DFT results

compound, symmetry, system, method, Seebeck coefficient at 300 K (doping 1e+18 per cm³) [μV/K], Seebeck coefficient at 300 K (doping 1e+19 per cm³) [μV/K], Seebeck coefficient at 300 K (doping 1e+20 per cm³) [μV/K]
β-NaFeO2-type MgSiN2, -, free carriers (electrons), HSE06 + SOC, -364, -178, -51
Ag2Hf(PO4)2, "P-3, no. 147", free carriers (electrons), HSE06 + SOC, -425, -233, -80